{"compound": "aluminum vanadium oxide (Al2VO5)", "space_group": "#63", "method": "r2SCAN+U+rVV10", "remark": "the magnetic order is undecided", "total magnetic moment per formula unit [μB]": 1.00}
{"compound": "LiO5SiTa", "space_group": "#14", "method": "r2SCAN", "net magnetic moment [μB per formula unit]": 0.00}
{"compound": "KV5S8", "space_group": "Cm", "method": "r2SCAN", "total spin moment [μB per formula unit]": 2.00}
{"compound": "calcium iron phosphide (Ca2FeP2)", "space_group": "#72", "method": "r2SCAN", "total magnetic moment per formula unit [μB]": 0.00}
{"compound": "CsCuFe2Br8", "space_group": "C2/m", "method": "r2SCAN+U+rVV10", "net moment per formula unit [μB]": 0.00}
{"compound": "intermetallic ZrSc2Fe3Pt6", "space_group": "#12", "method": "HSE06", "remark": "another spin order may be lower", "net magnetic moment [μB per formula unit]": 8.36}
{"compound": "chromium selenide (Cr7Se12)", "space_group": "#12", "method": "r2SCAN", "remark": "the magnetic order is undecided", "net magnetic moment [μB/formula unit]": 14.16}
{"compound": "Ag2BeGeS4", "space_group": "#82", "method": "r2SCAN", "magnetic moment [μB per formula unit]": 0.00}